Calculated properties

1. alpha-TaBiO4: HSE06, on the structure from r2SCAN high-frequency dielectric constant (HSE06) 5.00
2. tetragonal Si2Ge5C (P-42m, no. 111): PBEsol density of states within about 0.4 eV of the Fermi energy 0.106 states/eV per atom, mixing enthalpy with respect to P-43m Si3Ge5 and P-43m Ge5C3 92.17 meV atom⁻¹
3. tetragonal PtRuTiSi2 (I-4m2, no. 119), on the lattice of ZrRuPtSi2: r2SCAN lowest zone-center optical phonon frequency (negative if imaginary) 51.79 cm-1
4. NbWS4 (Cm), sheet, 1 layer: PBE+D3(BJ) energy of cleavage 0.59 J m-2
5. alpha-GeTe, -2% biaxial strain in the (0001) plane: PBEsol Debye temperature from elastic constants 256.5 K; vs lab value: unstrained GeTe (trigonal, distorted NaCl, R3m): Debye temperature = 205 K (calorimetric, 3-D Debye fit to heat capacity, 50 K to room temperature)
6. tetragonal Ta2LiKO6 (P4mm, no. 99): r2SCAN mean atomic volume 12.6 Å³/atom
7. orthorhombic CaScO4N (Cmm2, no. 35): HSE06 calculated bandgap 3.34 eV
8. triclinic S2F4O (P1, no. 1): r2SCAN+D4 net magnetic moment μ 0.00 Bohr magnetons per atom
9. rhombohedral Ti2CoNiO6 (R3, no. 146): r2SCAN+U largest atom-resolved magnetic moment 2.58 Bohr magnetons, saturation magnetic polarisation J_s 0.00 T, min(E_non-FM) − E_FM -3 meV per magnetic atom
10. tetragonal Sr2SiO4 (I4/mmm, no. 139): r2SCAN theoretical density 5.28 g cm⁻³, signed distance to the hull of all other phases (positive above) 232 meV atom⁻¹, cohesive energy per atom 5.87 eV atom⁻¹; vs lab value: Sr2SiO4 (phase not stated): density = 4.506 g/cm³
11. rutile (TiO2): PBE theoretical density 4.135 g cm⁻³, average nearest-neighbor distance 1.962 Å, a 4.648 Å, unit-cell parameter c 2.970 Å, average of the 6 shortest interatomic distances from the Ti site 1.976 Å; vs lab value: density = 4.25 g/cm³ (rutile, from X-ray cell), a = 4.58, c = 2.95 Å (rutile)
12. monoclinic MoWS3Se (Cm, no. 8), ultrathin sheet, 1 layer: PBE+D3(BJ) energy of cleavage 0.56 J m-2
13. cubic Ti2CaBaO6 (Fm-3m, no. 225): HSE06 calculated minimum direct energy gap 3.30 eV
14. 4H-ZnS (P63mc), started as P63mc: PBEsol bulk modulus 79 GPa; vs lab value: ZnS (cubic, F-43m): bulk modulus = 78 GPa (polycrystal, 293 K, isotropic average from single-crystal data)
15. AgNbMoO6 (P21): r2SCAN with independent particles and HSE06's gap, where absorption reaches 1 per μm (remark: by direct transitions alone, 0.15 eV above the indirect gap) photon energy at α = 1 × 10⁴ cm⁻¹ 3.61 eV
16. hexagonal K3RbTe4 (P-6m2, no. 187): HSE06 calculated minimum direct energy gap 1.00 eV
17. rhombohedral InScN2 (R-3m, no. 166), -1.2% biaxial strain in the (10-10) plane: PBEsol on HSE06 bands with spin–orbit coupling electron mobility averaged over all directions at 300 K 117.3 cm² V⁻¹ s⁻¹, mean electron mobility in the plane of strain at 300 K 123.2 cm² V⁻¹ s⁻¹, μ_n (300 K, normal to strain plane) 105.5 cm² V⁻¹ s⁻¹, hole mobility μ_h at 300 K (averaged over directions) 155.2 cm² V⁻¹ s⁻¹, mean in-plane hole mobility at 300 K (plane of strain) 178.1 cm² V⁻¹ s⁻¹, out-of-plane hole mobility at 300 K (normal to the strain plane) 109.3 cm² V⁻¹ s⁻¹
18. stibivanite (VSb2O5) (C2/c, no. 15): r2SCAN+U theoretical density 5.13 g cm⁻³, signed distance to the hull of all other phases (positive above) 15 meV atom⁻¹; vs lab value: density = 5.12 g/cm³ (stibivanite)
19. hexagonal W2TiCN2 (P-6m2, no. 187): SevenNet-0 (machine-learned potential) (remark: without LO-TO splitting) highest Γ-point phonon frequency 723 cm-1
20. VRuSi (F-43m): PET-OMAD-S (machine-learned potential) mean atomic volume 15.0 Å³/atom
21. Ti2TaB4 (Imm2): r2SCAN theoretical density 7.69 g cm⁻³, signed distance to the hull of all other phases (positive above) 1 meV atom⁻¹, cohesive energy per atom 6.99 eV atom⁻¹, DOS(E_F) 0.26 per eV per atom
22. cubic Ni3Th3Sb4 (I-43d, no. 220): TASK excess of the minimum direct energy gap over E_g (DFT, TASK functional) 0.12 eV
23. orthorhombic Ba2KNPo (Cmcm, no. 63): r2SCAN mean atomic volume 34.5 Å³/atom
24. K5Co2S6 (Cm): r2SCAN net magnetic moment μ 0.00 Bohr magnetons per atom